First-principles data

* cubic carnegieite NaAlSiO4: r2SCAN shifted to the HSE06 gap n_∞ 1.48, electronic contribution to the dielectric constant 2.18, real part of the complex refractive index at 589 nm 1.49, Abbe number 73, optical absorption edge at 1 μm⁻¹ (direct transitions only) 7.54 eV, computed excess of the optical onset over the energy gap 1.23 eV [expt.: NaAlSiO4 (nepheline, P63): refractive index 1.542 (at 589 nm)]
* Pu4PI5 (space group C2/m, monoclinic): r2SCAN+U Pu-6d N(E_F) per eV per Pu atom 0.28, Pu-5f N(E_F) per eV per Pu atom 1.81, P-3p N(E_F) per eV per P atom 0.065, I-5p N(E_F) per eV per I atom 0.049
* Fm-3m CaO(100)/Fm-3m YN(100) heterojunction: r2SCAN+rVV10 with HSE06 band edges VBO (film − the substrate) -2.53 eV, CBO (film − the substrate) 1.72 eV
* Mn2GeS4 (space group Pnma): DFT-r2SCAN net spin moment 0.00 μ_B/atom
* GeSi2H4 (space group P2_1/c, monoclinic): DFT-r2SCAN net spin moment 0.00 μ_B/atom
* wolframite-type gallium orthotantalate (space group P2/c, monoclinic): DFT-PBEsol bulk elastic modulus 212 GPa
* MgTe2O5 (space group Pbcn, orthorhombic), 600 K: DFT-r2SCAN phonon frequency at 50% of cumulative κ_lat (grain size 100 nm) 50 1/cm, phonon frequency at 90% of cumulative κ_lat (grain size 100 nm) 265 1/cm
* Fm-3m Ag(110) covered by P6_3/mmc RhTe(10-10): r2SCAN+rVV10 separation work 1.51 J/m2, shortest interatomic distance across the interface 2.81 angstrom, work function of the film minus that of the substrate 0.58 eV
* Rb3Y2(BO3)3 (space group Pna2_1, orthorhombic): DFT-r2SCAN density of states effective mass for electrons 0.52 mₑ, conduction band effective density of states N_c at 300 K 9.3e+18 cm⁻³, energy distance from the lowest conduction band to the next 0.49 eV, hole mass 15 mₑ, effective hole mass for density of states calculations 14 mₑ, VB effective density of states at 300 K 1.3e+21 cm⁻³
* BiGeTe3 (space group P-31m, trigonal): r2SCAN + spin-orbit coupling (remark: The undoped crystal's own electrons and holes change the coefficient by 10 μV/K or more up to 10¹⁸ per cm³ at 300 K, up to 10¹⁹ at 600 K and up to 10²⁰ at 900 K, and the second set's often at heavier doping and lower temperature too. Those values, of which some even have their sign reversed, hang on the gap, and on giving electrons and holes the same relaxation time. r2SCAN usually makes a gap too narrow. HSE06 gives these bands a gap of 0.08 eV) undoped Seebeck coefficient α at 300 K (scattering rate ∝ DOS) -57 uV/K, undoped Seebeck coefficient α at 600 K (scattering rate ∝ DOS) -51 uV/K, undoped Seebeck coefficient α at 900 K (scattering rate ∝ DOS) -46 uV/K
* La2MgAg (space group P4/mmm, tetragonal): DFT-r2SCAN average Bader volume of La 29.2 Å³, average Bader volume of Mg 25.6 Å³, average Bader volume of Ag 34.0 Å³
* In4AlSb3P2 (space group Cm), +1% biaxial strain in the (001) plane, other dimensions held: PET-OMAD-S (machine-learned potential) (remark: without LO-TO splitting) maximum zone-center phonon frequency (no LO-TO splitting) 389 1/cm
* Mg2ZnN2 (space group C2/m, monoclinic), 600 K: DFT-r2SCAN κ_L ∥ a (within one 100 nm grain) 2.6 W/m-K, lattice thermal conductivity along the b axis within a single 100 nm grain 3.5 W/m-K, single-grain lattice thermal conductivity κ_l (c axis, 100 nm grain) 2.7 W/m-K
* TlUVO6 (space group C2, monoclinic): r2SCAN shifted to the HSE06 gap optical absorption edge at 1 μm⁻¹ (direct transitions only) 3.94 eV, computed excess of the optical onset over the energy gap 0.06 eV, optical absorption edge at 10 μm⁻¹ (direct transitions only) 4.60 eV, α_dir(589 nm) 0.00 per μm, ideal PCE at 0.5 μm absorber thickness (direct transitions only) 0.1 %
* Ba3PdP4 (space group Immm, orthorhombic): r2SCAN+rVV10 reflectance at 450 nm 31 %, reflectance at 550 nm 32 %, reflectance at 633 nm 36 %, reflectance at 650 nm 37 %
* Li7TaO6 (space group R3, rhombohedral), ε_biax = -2.25% in the (11-20) plane: HSE06+BSE lowest direct exciton binding energy 1.853 eV, optical gap (lowest bright exciton) 4.772 eV, refractive index at 589 nm including excitonic effects 1.955
* Bi12MnO20 (space group C2, monoclinic): r2SCAN+U mean vibrational wavenumber of the Bi sublattice 104 1/cm, mean vibrational wavenumber of the Mn sublattice 306 1/cm, mean vibrational wavenumber of the O sublattice 359 1/cm
* Y3Cu4As4O2 (space group I4/mmm, tetragonal): DFT-r2SCAN product of resistivity and electron mean free path along the least favourable axis 346 ×10⁻¹⁶ Ω m²
* KScO2 (space group R-3m, rhombohedral): r2SCAN shifted to the HSE06 gap optical absorption edge at 1 μm⁻¹ (direct transitions only) 5.89 eV, computed excess of the optical onset over the energy gap 0.53 eV, optical absorption edge at 10 μm⁻¹ (direct transitions only) 6.07 eV, α_dir(589 nm) 0.00 per μm, ideal PCE at 0.5 μm absorber thickness (direct transitions only) 0.0 %
* F-43m AlP(110) covered by P2_1/c SrNb2O6(010): r2SCAN+rVV10 separation work 0.934 J/m2, shortest interatomic distance across the interface 1.82 angstrom, interface dipole -1.27 eV
* AgPN2 (space group I-42d, tetragonal): DFT-PBEsol lowest Γ-point phonon frequency excluding acoustic modes (imaginary reported as negative) 95.07 1/cm, average ε_∞ 6.154, zero-frequency electronic refractive index (directional average) 2.481, optical anisotropy Δn (n_e − n_o) -0.065
* ScHf7N10(010) (space group Pm, monoclinic), slab: large: RPBE E_ads(H) from RPBE -0.21 eV
* K4Na2BiAs (space group P-6m2, hexagonal): r2SCAN+rVV10 computed band-gap energy 0.37 eV
* La3Zn2Ge (space group P-3m1, trigonal): DFT-r2SCAN Drude plasma energy ħΩ_p 3.00 eV, Fermi velocity v_F (rms) 3.11 ×10⁵ m/s, figure of merit ρ_0λ 21.1 ×10⁻¹⁶ Ω m², smallest intraband plasma frequency 2.97 eV, largest principal value of ω_p 3.05 eV, ρλ along the most favorable axis 19.4 ×10⁻¹⁶ Ω m²